Simulation summary

LaCu2Sb2O4Te2 (space group I4/mmm, tetragonal)
functional: r2SCAN+rVV10
states at the Fermi level: 0.18 per eV per atom

Ta2V4C3P3 (space group C2/c, monoclinic)
functional: r2SCAN
states at the Fermi level: 0.43 per eV per atom